Computed values

r2SCAN predicts that CaYMn2O6 (Pmn2_1) has a conventional cell volume (20 atoms) of 214.2 Å³.
LDA gives Cu2InGaTe4 (I-42m) a conventional cell volume of 438.4 Å³ and a number of atoms in the cell of 16.
PET-OMat-S (machine-learned potential) gives WBC (P-6m2) a conventional cell volume (Z = 1) of 28.50 Å³ and a volume per atom of 9.500 Å³.
r2SCAN predicts that Sr4STe2Se (Cmmm) has a conventional cell volume (16 atoms) of 539.6 Å³.
r2SCAN+rVV10 gives Mg2PoTe (R-3m) a conventional cell volume (hexagonal axes) of 326.4 Å³, a number of formula units Z of 3 and a volume per atom of 27.20 Å³.
r2SCAN gives SrAs (P-62m) a conventional cell volume (Z = 6) of 371.6 Å³.
r2SCAN+rVV10 predicts that Lu2BiO2 (I4/mmm) has a conventional cell volume (Z = 2) of 187.1 Å³.
vdW-DF3-opt1 predicts that PtCu2Al (P4/mmm) has a conventional cell volume of 51.68 Å³ and a number of atoms in the cell of 4.
PET-OMat-S (machine-learned potential) gives CaCoMnGe2 (I-4m2) a conventional cell volume of 170.7 Å³, a number of formula units Z of 2 and a volume per atom of 17.07 Å³.
r2SCAN+U+rVV10 predicts that Ni6Mo2As2O17 (R32) has a conventional cell volume (hexagonal axes, 81 atoms) of 899.1 Å³ and a volume per atom of 11.10 Å³.
PBEsol predicts that V6O (P-31m) has a conventional cell volume (7 atoms) of 84.75 Å³.
r2SCAN gives Sr3ZnPb2Sn (Imm2) a conventional cell volume (Z = 2) of 466.9 Å³ and a volume per atom of 33.35 Å³.
r2SCAN gives KAgSe (P4/nmm) a conventional cell volume of 156.4 Å³ and a number of atoms in the cell of 6.
rSCAN predicts that PdZn2 (P4/mmm) has a conventional cell volume (3 atoms) of 51.61 Å³.
r2SCAN+rVV10 gives Ga2Te5 (I4/m) a conventional cell volume (14 atoms) of 439.6 Å³ and a volume per atom of 31.40 Å³.
BEEF-vdW gives Pt5Ru2Al7 (Cmmm) a conventional cell volume of 402.1 Å³, a number of atoms in the cell of 28 and a volume per atom of 14.36 Å³.